monoclinic Ce2PuN2Te2 (C2/m) / DFT-r2SCAN / n(Te 5p) per atom summed over filled states 4.4 / band center ε_5p − E_F of occupied Te states -2.89 eV
trigonal LiTlUBr6 (P-31c) / r2SCAN+U / n(Tl 6s) per atom summed over filled states 2.0 / VBM-referenced center of mass of the occupied Tl 6s partial DOS -3.70 eV / n(Tl 6p) per atom summed over filled states 0.7 / n(U 6d) per atom summed over filled states 2.2 / n(U 5f) per atom summed over filled states 2.8 / VBM-referenced center of mass of the occupied U 5f partial DOS -0.85 eV
orthorhombic Sc3Au4Ge2Si2 (Immm) / DFT-r2SCAN / n(Sc 3d) per atom summed over filled states 1.9 / band center ε_3d − E_F of occupied Sc states -2.37 eV / n(Au 5d) per atom summed over filled states 9.6 / band center ε_5d − E_F of occupied Au states -5.98 eV / n(Ge 4s) per atom summed over filled states 1.4 / band center ε_4s − E_F of occupied Ge states -9.53 eV
trigonal Ca3SeS2 (P-3m1) / DFT-r2SCAN / n(Se 4p) per atom summed over filled states 5.4 / VBM-referenced center of mass of the occupied Se 4p partial DOS -1.34 eV / n(S 3p) per atom summed over filled states 5.4 / VBM-referenced center of mass of the occupied S 3p partial DOS -1.72 eV
rhombohedral Ni2CuAuZn4 (R-3m) / DFT-r2SCAN / n(Zn 3d) per atom summed over filled states 10 / band center ε_3d − E_F of occupied Zn states -7.62 eV
tetragonal YSc2Ru3 (P4/mmm) / DFT-r2SCAN / n(Y 4d) per atom summed over filled states 2.1 / band center ε_4d − E_F of occupied Y states -1.93 eV / n(Sc 3d) per atom summed over filled states 1.8 / band center ε_3d − E_F of occupied Sc states -1.74 eV / n(Ru 4d) per atom summed over filled states 7.5 / band center ε_4d − E_F of occupied Ru states -1.57 eV
triclinic C22H24N2O8 (P-1) / r2SCAN+rVV10 / n(C 2p) per atom summed over filled states 2.6 / VBM-referenced center of mass of the occupied C 2p partial DOS -4.91 eV / n(H 1s) per atom summed over filled states 0.6 / VBM-referenced center of mass of the occupied H 1s partial DOS -5.46 eV / n(O 2p) per atom summed over filled states 4.7 / VBM-referenced center of mass of the occupied O 2p partial DOS -4.03 eV
Ge3Br5F (Cm) / r2SCAN+rVV10 / n(Ge 4s) per atom summed over filled states 1.9 / VBM-referenced center of mass of the occupied Ge 4s partial DOS -5.83 eV / n(Ge 4p) per atom summed over filled states 1.3 / VBM-referenced center of mass of the occupied Ge 4p partial DOS -2.96 eV / n(Br 4p) per atom summed over filled states 5.3 / VBM-referenced center of mass of the occupied Br 4p partial DOS -2.09 eV
Y5Ga2Si2 (Cmce) / DFT-r2SCAN / n(Y 4d) per atom summed over filled states 2.0 / band center ε_4d − E_F of occupied Y states -1.83 eV / n(Ga 4s) per atom summed over filled states 1.2 / band center ε_4s − E_F of occupied Ga states -6.06 eV / n(Ga 4p) per atom summed over filled states 2.4 / band center ε_4p − E_F of occupied Ga states -1.36 eV
tetragonal AgCoPO4 (I-4) / r2SCAN+U / n(Ag 4d) per atom summed over filled states 9.9 / VBM-referenced center of mass of the occupied Ag 4d partial DOS -1.49 eV / n(Co 3d) per atom summed over filled states 7.2 / VBM-referenced center of mass of the occupied Co 3d partial DOS -2.91 eV / n(P 3p) per atom summed over filled states 1.1 / VBM-referenced center of mass of the occupied P 3p partial DOS -6.39 eV
TlAsTeO6 (P312) / DFT-r2SCAN / n(Tl 6s) per atom summed over filled states 1.9 / VBM-referenced center of mass of the occupied Tl 6s partial DOS -2.07 eV / n(Tl 6p) per atom summed over filled states 0.4 / VBM-referenced center of mass of the occupied Tl 6p partial DOS -3.09 eV / n(As 4s) per atom summed over filled states 0.7 / VBM-referenced center of mass of the occupied As 4s partial DOS -10.12 eV
tetragonal LaYMg (I4mm) / DFT-r2SCAN / n(La 5d) per atom summed over filled states 2.6 / band center ε_5d − E_F of occupied La states -0.98 eV / n(La 4f) per atom summed over filled states 0.1 / band center ε_4f − E_F of occupied La states -0.56 eV / n(Y 4d) per atom summed over filled states 2.2 / band center ε_4d − E_F of occupied Y states -0.91 eV
monoclinic Zr5S2 (C2/c) / DFT-r2SCAN / n(Zr 4d) per atom summed over filled states 3.2 / band center ε_4d − E_F of occupied Zr states -1.89 eV / n(S 3p) per atom summed over filled states 4.4 / band center ε_3p − E_F of occupied S states -6.02 eV
NdCuO2 (R-3m) / DFT-r2SCAN / n(Nd 5d) per atom summed over filled states 1.2 / VBM-referenced center of mass of the occupied Nd 5d partial DOS -3.46 eV / n(Cu 3d) per atom summed over filled states 9.6 / VBM-referenced center of mass of the occupied Cu 3d partial DOS -1.04 eV / n(O 2p) per atom summed over filled states 5.0 / VBM-referenced center of mass of the occupied O 2p partial DOS -3.34 eV
tetragonal CaLa14Sc (P4/mmm) / DFT-r2SCAN / n(La 5d) per atom summed over filled states 2.3 / band center ε_5d − E_F of occupied La states -0.90 eV / n(La 4f) per atom summed over filled states 0.1 / band center ε_4f − E_F of occupied La states -0.60 eV / n(Sc 3d) per atom summed over filled states 1.5 / band center ε_3d − E_F of occupied Sc states -0.66 eV
monoclinic Tl3MnSn2Se6 (C2/m) / r2SCAN+rVV10 / n(Tl 6s) per atom summed over filled states 1.9 / band center ε_6s − E_F of occupied Tl states -5.29 eV / n(Tl 6p) per atom summed over filled states 1.0 / n(Mn 3d) per atom summed over filled states 5.3 / band center ε_3d − E_F of occupied Mn states -3.30 eV / n(Sn 5s) per atom summed over filled states 1.4